Computed values

Boltzmann equation in r2SCAN run on orthorhombic SrZnO2 [Pnma], temperature: 300 finished: avg. lattice thermal conductivity (LTC) at 300 K with the r2SCAN meta-GGA = 5.17 W/(m K), lowest directional κL at 300 K (r2SCAN, phonon BTE) = 3.91 W/(m K), max-to-min anisotropy ratio of the phonon thermal conductivity at 300 K from r²SCAN BTE calculations = 1.63, mean relative phonon linewidth at 300 K (r2SCAN) = 2.7 %, off-diagonal fraction κOD/κL at 300 K (BTE, r2SCAN) = 6.33 %
Boltzmann equation in r2SCAN run on orthorhombic ZnBe2O3 [Imm2], temperature: 300 finished: avg. lattice thermal conductivity (LTC) at 300 K with the r2SCAN meta-GGA = 43.4 W/(m K), lowest directional κL at 300 K (r2SCAN, phonon BTE) = 36.96 W/(m K), max-to-min anisotropy ratio of the phonon thermal conductivity at 300 K from r²SCAN BTE calculations = 1.51, mean relative phonon linewidth at 300 K (BTE, r2SCAN) = 0.71 %, off-diagonal fraction κOD/κL at 300 K (BTE, r2SCAN) = 0.64 %
Boltzmann equation in r2SCAN run on RbNaMgCl4 [Pnma], temperature: 300 finished: avg. lattice thermal conductivity (LTC) at 300 K with the r2SCAN meta-GGA = 0.57 W/(m K), lowest directional κL at 300 K (r2SCAN, phonon BTE) = 0.49 W/(m K), max-to-min anisotropy ratio of the phonon thermal conductivity at 300 K from r²SCAN BTE calculations = 1.45, mean relative phonon linewidth at 300 K (BTE, r2SCAN) = 7.85 %, off-diagonal fraction κOD/κL at 300 K (BTE, r2SCAN) = 34.04 %
Boltzmann equation in r2SCAN run on tetragonal PdPtS2 [P4_2/m], temperature: 300 finished: avg. lattice thermal conductivity (LTC) at 300 K with the r2SCAN meta-GGA = 23.7 W/(m K), lowest directional κL at 300 K (r2SCAN, phonon BTE) = 23.35 W/(m K), max-to-min anisotropy ratio of the phonon thermal conductivity at 300 K from r²SCAN BTE calculations = 1.05, mean relative phonon linewidth at 300 K (BTE, r2SCAN) = 0.24 %, off-diagonal fraction κOD/κL at 300 K (BTE, r2SCAN) = 0.45 %
Boltzmann equation in r2SCAN run on MgTiNi2Bi2 [I-42d], temperature: 300 finished: avg. lattice thermal conductivity (LTC) at 300 K with the r2SCAN meta-GGA = 6.84 W/(m K), lowest directional κL at 300 K (r2SCAN, phonon BTE) = 6.57 W/(m K), max-to-min anisotropy ratio of the phonon thermal conductivity at 300 K from r²SCAN BTE calculations = 1.06, mean relative phonon linewidth at 300 K (BTE, r2SCAN) = 0.70 %, off-diagonal fraction κOD/κL at 300 K (BTE, r2SCAN) = 2.00 %
Boltzmann equation in r2SCAN run on tetragonal BeSeO4 [I-4], temperature: 300 finished: avg. lattice thermal conductivity (LTC) at 300 K with the r2SCAN meta-GGA = 17.5 W/(m K), lowest directional κL at 300 K (r2SCAN, phonon BTE) = 14.41 W/(m K), max-to-min anisotropy ratio of the phonon thermal conductivity at 300 K from r²SCAN BTE calculations = 1.33, mean relative phonon linewidth at 300 K (BTE, r2SCAN) = 1.10 %, off-diagonal fraction κOD/κL at 300 K (BTE, r2SCAN) = 0.69 %